## K₂HfSnS₄ (No. 10)
r2SCAN+rVV10 results
energy above hull: 23 meV/atom
cohesive energy: 4.45 eV/atom
density: 4.25 g/cm³
formation energy with spin-orbit coupling: -1.404 eV/atom

## CsK₂InP₂ (No. 72)
r2SCAN+rVV10 results
energy above hull: 54 meV/atom
cohesive energy: 2.56 eV/atom
density: 3.18 g/cm³

## CsZnBP2O8 (P-1)
r²SCAN results
energy above hull: 0.0 meV/atom
cohesive energy: 5.33 eV/atom
density: 3.54 g/cm³
experimental value: density = 3.545 g/cm³ (triclinic, calculated from X-ray cell)

## Sr₂AgF₆ (No. 2)
r²SCAN results
energy above hull: 47 meV/atom
cohesive energy: 4.54 eV/atom
density: 4.71 g/cm³

## NaBa2LaF8 (I-4m2)
r²SCAN results
energy above hull: 44 meV/atom
cohesive energy: 5.39 eV/atom
density: 4.61 g/cm³

## TlYCl₆ (No. 148)
r2SCAN+rVV10 results
energy above hull: 44 meV/atom
cohesive energy: 3.60 eV/atom
density: 3.99 g/cm³
formation energy with spin-orbit coupling: -1.766 eV/atom

## sodium closo-dodecaborate (Na₂B₁₂H₁₂) (No. 14)
r²SCAN results
energy above hull: 0.0 meV/atom
cohesive energy: 4.38 eV/atom
density: 1.22 g/cm³

## C₇H₈O₄ (No. 14)
r2SCAN+rVV10 results
energy above hull: 335 meV/atom
cohesive energy: 4.76 eV/atom
density: 1.56 g/cm³

## C₁₅H₁₅ClCuN₃ (No. 36)
r2SCAN+rVV10 results
energy above hull: 208 meV/atom
cohesive energy: 4.91 eV/atom
density: 1.44 g/cm³

## TlHgGaCl₄ (No. 12)
r2SCAN+rVV10 results
energy above hull: 87 meV/atom
cohesive energy: 2.74 eV/atom
density: 4.33 g/cm³
formation energy with spin-orbit coupling: -1.079 eV/atom

## Ba₂SrFe₂O₆ (No. 139)
r2SCAN+U results
energy above hull: 0.0 meV/atom
density: 5.78 g/cm³

## Fr₂MnF₆ (No. 225)
r2SCAN+U results
energy above hull: 0.0 meV/atom
density: 5.33 g/cm³
formation energy with spin-orbit coupling: -2.914 eV/atom

## K₃Pr₂HoS₆ (No. 12)
r2SCAN+rVV10 results
remark: 4f levels left out
energy above hull: 6 meV/atom
density: 3.88 g/cm³

## Hg₃ZrSe₂F₆ (No. 164)
r²SCAN results
energy above hull: 0.0 meV/atom
cohesive energy: 3.74 eV/atom
density: 6.87 g/cm³
formation energy with spin-orbit coupling: -2.291 eV/atom

## Ce(IO₃)₄ (No. 86)
r2SCAN+rVV10 results
energy above hull: 0.0 meV/atom
cohesive energy: 3.55 eV/atom
density: 5.48 g/cm³
formation energy with spin-orbit coupling: -0.926 eV/atom

## MnP₄O₁₂ (No. 15)
r2SCAN+U results
energy above hull: 46 meV/atom
density: 2.92 g/cm³

## Mg5GeBr12 (C2/m)
r2SCAN+rVV10 results
energy above hull: 6 meV/atom
cohesive energy: 3.23 eV/atom
density: 3.94 g/cm³

## ZrI₅ (No. 2)
r2SCAN+rVV10 results
energy above hull: 64 meV/atom
cohesive energy: 3.03 eV/atom
density: 4.67 g/cm³
formation energy with spin-orbit coupling: -0.808 eV/atom

## Tl₂AgGeCl₅ (No. 36)
r2SCAN+rVV10 results
energy above hull: 44 meV/atom
cohesive energy: 3.05 eV/atom
density: 5.24 g/cm³
formation energy with spin-orbit coupling: -0.951 eV/atom

## Ca4SnSe5 (C2/m)
r2SCAN+rVV10 results
energy above hull: 30 meV/atom
cohesive energy: 4.52 eV/atom
density: 4.27 g/cm³
formation energy with spin-orbit coupling: -1.931 eV/atom

## Ba₂Cu₃O₆ (No. 10)
r²SCAN results
energy above hull: 0.0 meV/atom
cohesive energy: 4.59 eV/atom
density: 5.39 g/cm³

## Gd(NO₃)₃ (No. 14)
r2SCAN+rVV10 results
energy above hull: 0.0 meV/atom
cohesive energy: 4.48 eV/atom
density: 3.50 g/cm³

## Ba₂HCl₃ (No. 72)
r2SCAN+rVV10 results
energy above hull: 58 meV/atom
cohesive energy: 4.20 eV/atom
density: 3.94 g/cm³

## Ba₃Gd₂O₅Br₂ (No. 139)
r²SCAN results
energy above hull: 24 meV/atom
cohesive energy: 5.73 eV/atom
density: 6.13 g/cm³

## FeNF₂ (No. 12)
r2SCAN+U+rVV10 results
energy above hull: 99 meV/atom
density: 2.79 g/cm³

## Lu₂MgFeO₆ (No. 2)
r2SCAN+U results
energy above hull: 109 meV/atom
density: 7.95 g/cm³

## Ba₃As₁₄ (No. 14)
r2SCAN+rVV10 results
energy above hull: 0.0 meV/atom
cohesive energy: 3.48 eV/atom
density: 5.12 g/cm³

## NaRaBO3 (C2/m)
r²SCAN results
energy above hull: 0.0 meV/atom
cohesive energy: 5.55 eV/atom
density: 5.98 g/cm³
formation energy with spin-orbit coupling: -2.670 eV/atom

## YAuTe₂ (No. 113)
r2SCAN+rVV10 results
energy above hull: 62 meV/atom
cohesive energy: 4.30 eV/atom
density: 7.94 g/cm³
formation energy with spin-orbit coupling: -0.999 eV/atom

## TlBaTaS₄ (No. 62)
r2SCAN+rVV10 results
energy above hull: 0.0 meV/atom
cohesive energy: 5.04 eV/atom
density: 5.40 g/cm³
formation energy with spin-orbit coupling: -1.410 eV/atom

## orthorhombic ytterbium dihydride
r²SCAN results
energy above hull: 0.0 meV/atom
cohesive energy: 2.94 eV/atom
density: 8.84 g/cm³
formation energy with spin-orbit coupling: -0.699 eV/atom
experimental value: density = 8.09 g/cm³ (orthorhombic), formation enthalpy = -43.3 kcal/mol (from dissociation pressures)

## Ca₃In₂(SeO₃)₆ (No. 167)
r²SCAN results
energy above hull: 0.0 meV/atom
cohesive energy: 4.32 eV/atom
density: 4.22 g/cm³